With r2SCAN, we obtain for the Zr-In-Sn compound Zr12InSn3 (#123) a DOS at EF with SOC of 0.80 per eV per atom.

With r²SCAN+U, we obtain for Sr2CoSnO6 (P4/mmm) a DOS at EF with SOC of 0.05 per eV per atom.

Calculations on the La-Au-Zn compound LaAuZn4 (#63) with r2SCAN yield a DOS at EF with SOC of 0.54 per eV per atom.

Calculations on the Ba-Au-In compound BaAu10In (#47) with r2SCAN yield a DOS at EF with SOC of 0.35 per eV per atom.